Simulation summary

According to MACE-MPA-0 (machine-learned potential), hexagonal WC (P-6m2, no. 187) (uniaxial strain ∥ [0001]: +1.2%) has an energy relative to the unstrained structure of 3.553 meV per atom and a σ_uniaxial (tensile > 0) of 9.353 GPa.

According to r²SCAN, fcc La (biaxial ε∥ = +1%, (001) plane) (remark: doubtful) has an energy relative to the unstrained structure of 0.725 meV per atom.

According to SevenNet-0 (machine-learned potential), rhombohedral HfTi3NbN5 (R3m, no. 160) (biaxial ε∥ = -1%, (0001) plane) has an energy relative to the unstrained structure of 1.801 meV per atom and an avg. in-plane stress (+ = tension) of -2.789 GPa.

At the PET-OMat-S (machine-learned potential) level, BN (F-43m) (-1% biaxial strain in the (111) plane) shows an energy relative to the unstrained structure of 3.819 meV per atom and an avg. in-plane stress (+ = tension) of -10.46 GPa.

According to PET-OMAD-S (machine-learned potential), rhombohedral ZnSiN2 (R-3m, no. 166) (biaxial ε∥ = +1.6%, (0001) plane) has an energy relative to the unstrained structure of 8.927 meV per atom and an avg. in-plane stress (+ = tension) of 10.36 GPa.

At the EAM (force field) level, Ag (biaxial ε∥ = +1.5%, (001) plane) shows an energy relative to the unstrained structure of 1.955 meV per atom and an avg. in-plane stress (+ = tension) of 1.153 GPa.

According to PBE+D4, rhombohedral LiNO3 (R-3c, no. 167) ((0001) biaxial strain, ε∥ = +2.4%, ε⊥ = 0) has an energy relative to the unstrained structure of 4.096 meV per atom and an avg. in-plane stress (+ = tension) of 2.593 GPa.

At the r2SCAN+D3(BJ) level, rhombohedral Sb2S3 (R-3m, no. 166) (biaxial ε∥ = -2.4%, (0001) plane) shows an energy relative to the unstrained structure of 10.67 meV per atom and an avg. in-plane stress (+ = tension) of -2.997 GPa.

At the PBEsol level, Sc2InN3 (I4/mmm) (+2.4% uniaxial strain along [001], other dimensions held) shows an energy relative to the unstrained structure of 6.124 meV per atom and a σ_uniaxial (tensile > 0) of 6.958 GPa.

According to MACE-MPA-0 (machine-learned potential), W (Im-3m) (-1% biaxial strain in the (111) plane) has an energy relative to the unstrained structure of 5.813 meV per atom and an avg. in-plane stress (+ = tension) of -5.916 GPa.

According to WC, rock-salt PbS (biaxial ε∥ = +1.5%, (111) plane) has an energy relative to the unstrained structure of 2.948 meV per atom and an avg. in-plane stress (+ = tension) of 1.210 GPa.

According to PET-MAD-S 1.6 (machine-learned potential), monoclinic Hf3Zr3N4O6 (Cm, no. 8) (uniaxial strain ∥ [010]: +2%) has an energy relative to the unstrained structure of 3.432 meV per atom and a σ_uniaxial (tensile > 0) of 3.921 GPa.

According to PET-MAD-S 1.6 (machine-learned potential), tetragonal AlB2N2P (I-4m2, no. 119) (biaxial ε∥ = -2.4%, (001) plane) has an energy relative to the unstrained structure of 13.11 meV per atom and an avg. in-plane stress (+ = tension) of -9.574 GPa.

According to PET-OMat-S (machine-learned potential), ZnAl2O4 spinel (uniaxial strain ∥ [001]: +0.8%) has an energy relative to the unstrained structure of 0.361 meV per atom and a σ_uniaxial (tensile > 0) of 1.496 GPa.

At the PBE level, 2H-SiC (P63mc) (+1% biaxial strain in the (10-10) plane, other dimensions held) shows an energy relative to the unstrained structure of 3.027 meV per atom and an avg. in-plane stress (+ = tension) of 5.407 GPa.

According to PET-MAD-S 1.6+D3(BJ) (machine-learned potential), GaBP2 (R3m) (+2% biaxial strain in the (0001) plane) has an energy relative to the unstrained structure of 9.077 meV per atom and an avg. in-plane stress (+ = tension) of 4.571 GPa.